First-principles data

Calculations on Ni2RhZn4 (I4/mmm) with r2SCAN yield a formation energy per atom of -0.27 eV/atom.

Calculations on BaIr2As2 (I4/mmm) with r2SCAN yield a formation energy per atom of -0.75 eV/atom.

Calculations on YScRuAg (P4mm) with r2SCAN+SOC yield a formation energy per atom of -0.47 eV/atom.

Calculations on Cu2SiSe3 (Cmc21) with r2SCAN yield a formation energy per atom of -0.35 eV/atom.

Calculations on C22H18CuLu2N2O18 (P-1) with r2SCAN+rVV10 yield a formation energy per atom of -0.86 eV/atom.

With r2SCAN+rVV10, we obtain for CuAsSe (Pnma) a formation energy per atom of -0.16 eV/atom.

With r2SCAN+rVV10, we obtain for CaAu2SnSe4 (I222) a formation energy per atom of -0.68 eV/atom.

Calculations on Ge2ON2 (C2/c) with r2SCAN yield a formation energy per atom of -0.56 eV/atom.

Calculations on SnV2Cl6 (C2/m) with r2SCAN+U+rVV10 yield a formation energy per atom of -1.40 eV/atom.

Calculations on Cu2HgGeTe2SSe (Cm) with PBEsol yield a formation energy per atom of -0.16 eV/atom.

With r2SCAN, we obtain for HfMnIr2 (Pmmm) a formation energy per atom of -0.79 eV/atom.

Calculations on antifluorite Mg2Ge with r2SCAN0 yield a formation energy per atom of -0.38 eV/atom. Experimentally, Mg2Ge (Fm-3m) has a formation enthalpy of -115.2 kJ/mol (cubic, 298 K).

With r2SCAN+rVV10, we obtain for K2CeAcTe4 (P2/m) a formation energy per atom of -1.71 eV/atom.

With r2SCAN, we obtain for RbBiP4O12 (C2/c) a formation energy per atom of -2.25 eV/atom.

With r2SCAN+rVV10, we obtain for Ba6AuN2 (C2/m) a formation energy per atom of -0.53 eV/atom.

Calculations on Bi24Ta2O41 (P222) with r2SCAN yield a formation energy per atom of -1.46 eV/atom.

With r2SCAN, we obtain for Sc2NbWC3H (R3m) a formation energy per atom of -0.64 eV/atom.

With PET-OMat-S (machine-learned potential), we obtain for Zr3Co2Ga3 (P-62m) a formation energy per atom of -0.52 eV/atom.

With MACE-MPA-0 (machine-learned potential), we obtain for Na2KPO4 (I-42m) a formation energy per atom of -2.33 eV/atom.

Calculations on IrB (Cmcm) with r2SCAN yield a formation energy per atom of -0.26 eV/atom.

With LDA, we obtain for Au2ZnGeS4 (I-4) a formation energy per atom of -0.32 eV/atom.

With PBEsol+D3(BJ), we obtain for AgCuAuI2Br2 (C2) (1/1 SL) (remark: doubtful: it includes the strain energy of another functional's geometry) a formation energy per atom of -0.29 eV/atom.

Calculations on TaAlCo4 (F-43m) with LDA (remark: doubtful: it includes the strain energy of another functional's geometry) yield a formation energy per atom of -0.33 eV/atom.

Calculations on Ca2BiTaO6 (R-3) with PBEsol yield a formation energy per atom of -2.60 eV/atom.

With PBEsol, we obtain for MgCo2BiO6 (R3) a formation energy per atom of -1.36 eV/atom.

With r2SCAN, we obtain for La4CAs (C2/c) a formation energy per atom of -0.64 eV/atom.

With HSE06, we obtain for FeCo2PtN (P4/mmm) (remark: doubtful: it includes the strain energy of another functional's geometry) a formation energy per atom of -0.25 eV/atom.

With r2SCANh, we obtain for K4Si23 (Pm-3n) a formation energy per atom of -0.01 eV/atom.

With r2SCAN+rVV10, we obtain for C10H8Cl3NOS (P-1) a formation energy per atom of -0.14 eV/atom.

With r2SCAN, we obtain for Y2RuIrAl (Imm2) a formation energy per atom of -0.77 eV/atom.

Calculations on La4CN (P2/m) with r2SCAN+rVV10 yield a formation energy per atom of -0.65 eV/atom.

With r2SCAN, we obtain for Pt5SSe8Te (P3m1) (remark: doubtful: it includes the strain energy of another functional's geometry) a formation energy per atom of -0.43 eV/atom.